Crystal; Space group; Case; Theory; Result
Er3NiAl3Ge2; P-62m, no. 189; -; DFT (r2SCAN); ρλ product along the least favorable axis 31.4 ×10⁻¹⁶ Ω m²
CaTaIr2Al; I-4m2, no. 119; -; DFT (r2SCAN); "elastic shear modulus 39.0 GPa; Young's modulus (Y) 108 GPa; Poisson's ratio σ 0.38; calculated density 10.9 g/cm³; bulk modulus 147 GPa; universal anisotropy index (5G_V/GR + KV/KR − 6) 0.52"
SrNiC2; Amm2, no. 38; 600 K; DFT (r2SCAN); "frequency at which the normalised accumulated lattice thermal conductivity reaches 50% 91 cm-1; frequency at which the normalised accumulated lattice thermal conductivity reaches 90% 203 cm-1"
TiIrRhGa; I-4m2, no. 119; -; DFT (r2SCAN); "phonon contribution to the basal-plane electrical resistivity at 300 K 82.92 μΩ cm; phonon-limited resistivity along the c axis at 300 K 7.887 μΩ cm; e-ph coupling constant 0.340; electronic MFP λe (T = 300 K) 11.97 nm"
CoPd3; P4/mmm, no. 123; (001)-plane biaxial strain: +2%, cell clamped out of plane; hybrid DFT (HSE06); lowest ω_opt(Γ) (< 0 if imaginary) 88.10 cm-1
Y5S7; C2/m; -; DFT (r2SCAN); phonon energy ħω below which 50% of the resistivity ρ(77 K) arises 16 meV
Na3Y3(BO3)4; P63mc, no. 186; -; r2SCAN shifted to the HSE06 gap; "photon energy at which the direct absorption coefficient reaches 1 μm⁻¹ 5.89 eV; computed onset–gap separation (E_onset − E_gap) 1.23 eV; photon energy at which the direct absorption coefficient reaches 10 μm⁻¹ 7.64 eV; direct contribution to the absorption coefficient at 589 nm 0.00 per μm; ideal PCE at 0.5 μm absorber thickness (direct transitions only) 0.0 %"
Nb2Ir2InSb; I-42d, no. 122; -; hybrid DFT (HSE06); computed electronic band gap 1.0 eV